Computed values

crystal	space group	method	result
WSTe	P-3m1	rev-vdW-DF2	cell volume V (Z = 2) 129.8 Å³
LiBiW2O8	I-4	r²SCAN	unit cell volume (Z = 2) 307.6 Å³; volume per atom 12.81 Å³
NaNpO6Sb	P312	r²SCAN	cell volume (9 atoms) 128.6 Å³
CHf2O2	P-3m1	r2SCAN+rVV10	unit-cell volume (Z = 1) 57.90 Å³